{"compound": "Ni2P2As3F3", "space_group": "Cm", "method": "rev-vdW-DF2", "unit cell volume [Å³]": 389.1, "number of atoms in the cell": 20}
{"compound": "CrB-type ScSi", "space_group": "Cmcm, no. 63", "method": "DFT-HSE06", "volume of the unit cell [Å³]": 143.8, "number of formula units Z": 4, "volume per atom [Å³]": 17.97}
{"compound": "Cd₄S₃Te", "space_group": "Cmmm, no. 65", "method": "DFT-PBEsol", "unit cell volume [Å³]": 345.3, "number of formula units Z": 2}
{"compound": "HfZrNb₂N₄", "space_group": "I4̄m2, no. 119", "method": "DFT-PBEsol", "unit cell volume [Å³]": 176.6, "number of formula units Z": 2, "volume per atom [Å³]": 11.04}